Compound, Symmetry, Theory, Result
Sc2CO, "R-3m, No. 166", PBEsol, cell volume per atom 11.7 Å³ per atom
PdAgAu2Sn6, "P2_1/c, No. 14", r2SCAN, distance between the nearest palladium and tin atoms 2.72 Å; distance between the nearest gold and tin atoms 2.76 Å; distance between the nearest silver and tin atoms 2.78 Å